Compound & Symmetry & Method & Result \\
\hline
In2ScAlAs4 & P3m1 & PET-MAD-S 1.6 (machine-learned potential) & cell volume V (Z = 1) 216.5 Å³ \\
K2TiCl5 (potassium titanium chloride) & P4/mmm & MACE-MPA-0 (machine-learned potential) & unit cell volume 241.0 Å³; number of atoms in the cell 8; volume per atom 30.12 Å³ \\
elpasolite Cs2KEuCl6 & - & r²SCAN+rVV10 & volume of the conventional unit cell (Z = 4) 1392 Å³; volume per atom 34.81 Å³ \\
MgPo & F-43m & r²SCAN+rVV10 & unit cell volume (Z = 4) 290.9 Å³; volume per atom 36.36 Å³ \\
PtInF6 (platinum indium fluoride) & C2/m & r²SCAN+rVV10 & unit-cell volume 221.9 Å³; number of formula units Z 2 \\
Ni2Sb (nickel antimonide) & P4/nmm & r²SCAN & cell volume V (6 atoms) 85.80 Å³; volume per atom 14.30 Å³ \\
In6NP2As3 & P3m1 & LC-ωPBE & volume of the conventional unit cell 286.4 Å³; number of atoms in the cell 12 \\
Ga4BiSb3 (gallium bismuth antimonide) & P-43m & r²SCAN+rVV10 & unit-cell volume (Z = 1) 233.4 Å³ \\
Al4PbSi (aluminum lead silicide) & R3m & GGA-PBEsol & cell volume (hexagonal axes) 368.9 Å³; number of formula units Z 3; volume per atom 20.49 Å³ \\
cubic LaH2 & - & rev-vdW-DF2 & unit cell volume 179.6 Å³; number of formula units Z 4 \\
Ru-Ir compound Ru5Ir & P-62m & PET-OMat-S (machine-learned potential) & unit cell volume (Z = 1) 83.27 Å³ \\
Ca3Pd12Bi & P4/mmm & r²SCAN & volume of the conventional unit cell 273.9 Å³; number of formula units Z 1 \\
Y5Mn4Rh11B4 (yttrium manganese rhodium boride) & P4/mmm & GGA-PBE & cell volume 361.0 Å³; number of atoms in the cell 24 \\
delafossite CuScO2 & R-3m & optB88-vdW & cell volume (hexagonal axes) 155.5 Å³; number of atoms in the cell 12 \\
YBi2O4Cl & P4/mmm & MACE-MPA-0 (machine-learned potential) & cell volume V (8 atoms) 138.9 Å³ \\
Ti-Au-Ag compound Ti4AuAg & P4/mmm & GGA-PBEsol & cell volume V (6 atoms) 99.49 Å³; volume per atom 16.58 Å³ \\
ordered Hf0.5Zr0.5S2 & P2/m & HSE06+D3 & volume of the conventional unit cell 278.3 Å³; number of atoms in the cell 12 \\
Ta-V-Pd compound Ta2V6Pd & Immm & GGA-PBEsol & unit cell volume (Z = 2) 254.5 Å³ \\
Ca-Ru-Sn compound CaRuSn & P4/nmm & rev-vdW-DF2 & conventional cell volume 144.1 Å³; number of formula units Z 2 \\
Cd3Al2P4 (cadmium aluminum phosphide) & C2/c & GGA-PBEsol & unit-cell volume 774.7 Å³; number of atoms in the cell 36 \\
CaVCl4 & C2/m & r²SCAN+U+rVV10 & cell volume V 294.1 Å³; number of atoms in the cell 12; volume per atom 24.51 Å³ \\
Mg2AsBr & R3m & vdW-DF-cx & cell volume V (hexagonal axes) 352.6 Å³; number of atoms in the cell 12 \\
WSO6 & P4mm & r²SCAN & unit cell volume (8 atoms) 96.47 Å³ \\
In6GaAs7 (indium gallium arsenide) & R3m & GGA-PBE & conventional cell volume (hexagonal axes) 1210 Å³; number of formula units Z 3 \\